Simulation summary

Crystal, Symmetry, Case, Theory, Volume [Å³ per atom]
ordered Mg0.25Cd0.75Se, "C2/m, No. 12", uniaxial [100] strain of +2%, CHGNet 0.3.0 (machine-learned potential), 23.6
TlV4BaAs4, "P4/mmm, No. 123", -, DFT (r2SCAN), 22.2